Computed values

| compound | symmetry | system | theory | result |
|---|---|---|---|---|
| orthorhombic Ta₃TiSi₂ | #42 | - | HSE06 hybrid DFT | density of states within about 0.2 eV of the Fermi level 0.462 states/eV per atom |
| B20 PtAl | P213 | - | r²SCAN+rVV10 | density of states within about 0.2 eV of the Fermi level 0.194 states/eV per atom |
| MnFe3PtPd | Pmm2 | (110) surface, 4.3 Å film | r2SCAN meta-GGA | density of states within about 0.2 eV of the Fermi level 0.767 states/eV per atom; spin polarisation near the Fermi level -60.39 %; largest spin moment on one atom 4.103 μB |
| tetragonal CuRh₂W | #139 | - | BLYP | density of states within about 0.2 eV of the Fermi level 0.514 states/eV per atom; mean Fermi velocity 5.061 10⁵ m/s |
| Cd4Sb2S | I4/mmm | on the lattice of Ca4Sb2S | r2SCAN meta-GGA | density of states within about 0.2 eV of the Fermi level 0.474 states/eV per atom |
| monoclinic PtHf₃S₄Te₄ | #10 | sheet, thickness 1 layer | DFT-LDA | density of states within about 0.2 eV of the Fermi level 0.282 states/eV per atom |
| Mn4NiAl5 | P4/mmm | +2% biaxial strain in the (100) plane | v2-sregTM | density of states within about 0.2 eV of the Fermi level 0.508 states/eV per atom; spin polarisation near the Fermi level -29.17 %; largest spin moment on one atom 2.574 μB |
| tetragonal PdNb₂ | #140 | - | MS2 | density of states within about 0.2 eV of the Fermi level 1.087 states/eV per atom |